Computed values

1. Cu12Ga3Ge in P4/mmm: r2SCAN plasma frequency 7.84 eV, rms band velocity at the Fermi level 10.0 ×10⁵ m/s, λ × ρ0 8.28 ×10⁻¹⁶ Ω m², minimum unscreened plasma frequency 7.48 eV, Drude plasma energy (maximum over directions) 8.02 eV, ρλ along the most favorable axis 7.84 ×10⁻¹⁶ Ω m²
2. YPtZn in P-62m: r2SCAN plasma frequency 3.79 eV, rms band velocity at the Fermi level 3.61 ×10⁵ m/s, λ × ρ0 14.1 ×10⁻¹⁶ Ω m², minimum unscreened plasma frequency 3.14 eV, Drude plasma energy (maximum over directions) 4.83 eV, ρλ along the most favorable axis 8.78 ×10⁻¹⁶ Ω m²
3. Na2LiFeN2 in Ibam: r2SCAN+rVV10 plasma frequency 2.12 eV, rms band velocity at the Fermi level 2.94 ×10⁵ m/s, λ × ρ0 35.4 ×10⁻¹⁶ Ω m², minimum unscreened plasma frequency 1.04 eV, Drude plasma energy (maximum over directions) 3.21 eV, ρλ along the most favorable axis 16.2 ×10⁻¹⁶ Ω m²
4. Cu3Ag in C2/m: r2SCAN plasma frequency 8.28 eV, rms band velocity at the Fermi level 11.0 ×10⁵ m/s, λ × ρ0 8.17 ×10⁻¹⁶ Ω m², minimum unscreened plasma frequency 7.95 eV, Drude plasma energy (maximum over directions) 8.62 eV, ρλ along the most favorable axis 7.59 ×10⁻¹⁶ Ω m²
5. La6ON5 in C2/m: r2SCAN plasma frequency 3.21 eV, rms band velocity at the Fermi level 6.50 ×10⁵ m/s, λ × ρ0 31.6 ×10⁻¹⁶ Ω m², minimum unscreened plasma frequency 3.07 eV, Drude plasma energy (maximum over directions) 3.41 eV, ρλ along the most favorable axis 28.7 ×10⁻¹⁶ Ω m²
6. NiCu2 in Cm: r2SCAN plasma frequency 5.54 eV, rms band velocity at the Fermi level 4.91 ×10⁵ m/s, λ × ρ0 8.57 ×10⁻¹⁶ Ω m², minimum unscreened plasma frequency 5.09 eV, Drude plasma energy (maximum over directions) 6.09 eV, ρλ along the most favorable axis 6.63 ×10⁻¹⁶ Ω m²
7. Hf2RhZn in P4/mmm: r2SCAN plasma frequency 4.46 eV, rms band velocity at the Fermi level 5.09 ×10⁵ m/s, λ × ρ0 12.9 ×10⁻¹⁶ Ω m², minimum unscreened plasma frequency 4.07 eV, Drude plasma energy (maximum over directions) 4.65 eV, ρλ along the most favorable axis 12.4 ×10⁻¹⁶ Ω m²
8. antiperovskite Sc3InB: r2SCAN plasma frequency 2.81 eV, rms band velocity at the Fermi level 2.70 ×10⁵ m/s, λ × ρ0 18.7 ×10⁻¹⁶ Ω m²